When GdCu6O8Cl (space group Fm-3m) is calculated with r²SCAN+U, the cell volume per atom is 12 Å^3/atom. We ran DFT-r2SCAN on orthorhombic samarium tungsten oxide (Sm3WO7) (space group C222_1, No. 20) and found that its cell volume per atom is 14 Å^3/atom.